Calculated properties

Zr6ZnC4 (Cmcm)
functional: r²SCAN
energy above hull: 9 meV/atom
cohesive energy: 6.85 eV/atom
states at Fermi level: 0.39 per eV per atom
unenhanced Sommerfeld coefficient: 10.2 mJ/(mol K²)
density: 6.56 g/cm³

Ta8Nb2Pd (C2/m)
functional: r²SCAN
energy above hull: 12 meV/atom
cohesive energy: 7.40 eV/atom
states at Fermi level: 0.84 per eV per atom
unenhanced Sommerfeld coefficient: 21.9 mJ/(mol K²)
density: 14.84 g/cm³
formation energy with spin-orbit coupling: -0.074 eV/atom

Ba2AgSi (Amm2)
functional: r²SCAN
energy above hull: 80 meV/atom
cohesive energy: 3.24 eV/atom
states at Fermi level: 0.60 per eV per atom
unenhanced Sommerfeld coefficient: 5.72 mJ/(mol K²)
density: 4.99 g/cm³

UFe2Ni (P4/mmm)
functional: r²SCAN
energy above hull: 159 meV/atom
cohesive energy: 4.85 eV/atom
states at Fermi level: 0.83 per eV per atom
unenhanced Sommerfeld coefficient: 7.84 mJ/(mol K²)
density: 12.46 g/cm³
formation energy with spin-orbit coupling: -0.035 eV/atom

Cu3Ag (P-1)
functional: r²SCAN
energy above hull: 97 meV/atom
cohesive energy: 3.54 eV/atom
states at Fermi level: 0.27 per eV per atom
unenhanced Sommerfeld coefficient: 2.56 mJ/(mol K²)
density: 9.57 g/cm³

Sr2Au3GaSn4 (P-4m2)
functional: r²SCAN
energy above hull: 7 meV/atom
cohesive energy: 3.52 eV/atom
states at Fermi level: 0.32 per eV per atom
unenhanced Sommerfeld coefficient: 7.5 mJ/(mol K²)
density: 8.67 g/cm³
formation energy with spin-orbit coupling: -0.555 eV/atom

HoPd2Si2 (I4/mmm)
functional: r²SCAN
energy above hull: 0.0 meV/atom
states at Fermi level: 0.42 per eV per atom
unenhanced Sommerfeld coefficient: 4.95 mJ/(mol K²)
density: 8.58 g/cm³

Sc2CuGa2 (P4/mbm)
functional: r²SCAN
energy above hull: 63 meV/atom
cohesive energy: 4.07 eV/atom
states at Fermi level: 0.60 per eV per atom
unenhanced Sommerfeld coefficient: 7.05 mJ/(mol K²)
density: 5.48 g/cm³